Computed values

- Cs5Br4Cl (I4/mmm): r2SCAN+rVV10 CBM effective mass 0.39 m₀
- RuRh2Pt2 (Immm): r²SCAN shear modulus of elasticity 142 GPa, elastic modulus (E) 366 GPa, ν 0.29, density 16.2 g/cm³, bulk modulus B 289 GPa, universal elastic anisotropy index 0.30
- O3-NiO2: r2SCAN+U+rVV10 mean atoms-in-molecules (AIM) basin volume for Ni 6.6 Å3, mean atoms-in-molecules (AIM) basin volume for O 11.2 Å3
- ScAuAg (I4mm, tetragonal): RPA@r2SCAN ΔE_f -0.59 eV atom⁻¹
- W3P (I-42m): r²SCAN worst-axis resistivity scaling figure of merit ρ_0 × λ 21.5 ×10⁻¹⁶ Ω m²
- Y5Te (P4/mmm, tetragonal): r²SCAN ΔE_f -0.42 eV atom⁻¹
- Nb4Rh5Ir (P-1): r²SCAN Nb 4d partial density of states at the Fermi level per eV per Nb atom 0.84, Rh 4d partial density of states at the Fermi level per eV per Rh atom 0.49, Ir 5d partial density of states at the Fermi level per eV per Ir atom 0.37
- CsErS2 (P63/mmc): r2SCAN+rVV10 and r2SCAN Froehlich coupling parameter of the electron polaron 1.78, electron polaron binding energy 61 meV, conduction-band polaron mass 0.68 m₀
- Ca2ScO3Cl (P4/nmm, tetragonal), lattice parameters set to Sr2ScO3Cl values: PBEsol (remark: without LO-TO splitting) highest phonon wavenumber at q = 0 (without LO–TO splitting) 687 cm⁻¹
- C10H20F2N2O2Si2 (P21/c, monoclinic): r2SCAN+rVV10 carbon 2p occupation number per atom 3.0, occupied C 2p band centre relative to the VBM -3.87 eV, oxygen 2p occupation number per atom 4.6, occupied O 2p band centre relative to the VBM -3.18 eV, fluorine 2p occupation number per atom 5.7, occupied F 2p band centre relative to the VBM -3.51 eV
- 1L-WTeSe/1L-PtSeTe: r2SCAN+rVV10 with HSE06 band edges (remark: this method failed a lab check: barrier for holes) valence band offset ΔE_v (positive if lower in WTeSe) 0.523 eV
- CaCuBi (10-12) surface (P63/mmc, hexagonal), top layer CuBi, then 2 Ca: r2SCAN+rVV10 displacement of surface copper atoms away from the middle of the slab -0.94 Å, displacement of surface bismuth atoms away from the middle of the slab 0.11 Å
- TiWMoMn (F-43m, cubic): r²SCAN ω_p 5.14 eV, r.m.s. Fermi speed 5.14 ×10⁵ m/s, ρλ 11.1 ×10⁻¹⁶ Ω m², spin polarization of the current -60 %
- CaTiSb(PO4)3 (R3c): r²SCAN phosphorus 3p occupation number per atom 1.0, occupied P 3p band centre relative to the VBM -5.52 eV, oxygen 2p occupation number per atom 5.0, occupied O 2p band centre relative to the VBM -3.33 eV
- ordered GeSe0.875S0.125 (P-1, triclinic), sulfur self-interstitial, in the growth limit that most favours this defect: r2SCAN+rVV10 with HSE06 band edges (remark: further charges may be stable) energy of formation for net charge 0 with the electron chemical potential at the VBM 1.78 eV, energy of formation for net charge -2 with the electron chemical potential at the VBM 3.57 eV
- Ba3Y3ScTe8 (R-3m, rhombohedral): r2SCAN+rVV10 worst-axis resistivity scaling figure of merit ρ_0 × λ 40.3 ×10⁻¹⁶ Ω m²